| formula | space group | theory | remark | result |
|---|---|---|---|---|
| LiMn2Sn | #139 | r²SCAN | - | cell volume V (8 atoms) 135.8 Å³ |
| Hf3Zr3NiTe2 | #38 | r²SCAN | - | cell volume V (18 atoms) 374.9 Å³; volume per atom 20.83 Å³ |
| YCu3Te3 | #148 | GGA-PBEsol | - | cell volume V (hexagonal axes) 955.5 Å³; number of atoms in the cell 42; volume per atom 22.75 Å³ |
| CoNiCd2 | #123 | DFT-LDA | - | cell volume V (Z = 1) 56.09 Å³ |
| ordered GaP0.25Sb0.75 | #115 | r²SCAN | - | cell volume V 212.0 Å³; number of atoms in the cell 8; volume per atom 26.50 Å³ |
| Eu2SiO4 | Ama2 | r²SCAN | - | cell volume V (28 atoms) 406.6 Å³; volume per atom 14.52 Å³ |
| TiMnSb | #129 | GGA-PBEsol | - | cell volume V 99.98 Å³; number of atoms in the cell 6 |
| Pd3PtPb4 | Pm | r²SCAN | - | cell volume V 171.1 Å³; number of formula units Z 1 |
| Ti17CrO3 | #160 | GGA-PBEsol | - | cell volume V (hexagonal axes) 922.3 Å³; number of formula units Z 3; volume per atom 14.64 Å³ |
| Mg2RuH6 | #225 | optB88-vdW | - | cell volume V 291.9 Å³; number of atoms in the cell 36 |
| SrCa2NSb | #123 | GGA-PBE | - | cell volume V 124.2 Å³; number of formula units Z 1 |
| Pd2Mn2PtNi2 | Amm2 | MACE-MPA-0 (machine-learned potential) | not the ground state | cell volume V 389.6 Å³; number of atoms in the cell 28 |
| K4La3US8 | #166 | r²SCAN+rVV10 | - | cell volume V (hexagonal axes) 1356 Å³; number of atoms in the cell 48 |
| Si2GeSn | P-6m2 | GFN1-xTB (tight binding) | - | cell volume V (8 atoms) 196.9 Å³ |
| Sr2TaO4Cl | #57 | r²SCAN | - | cell volume V 606.4 Å³; number of formula units Z 4 |
| W4Co8NiPt3 | #139 | GGA-PBEsol | - | cell volume V 390.7 Å³; number of atoms in the cell 32 |